Simulation summary

At the r²SCAN level, Mn2MgC (space group P63/mmc, hexagonal) shows a spectral extent of optical hyperbolicity of 0.00 eV and an interband ε_2 averaged over 800–2500 nm of 35.
At the r²SCAN level, Zn4LaCa3 (space group P4/mmm, tetragonal) shows a spectral extent of optical hyperbolicity of 0.00 eV and an interband ε_2 averaged over 800–2500 nm of 37.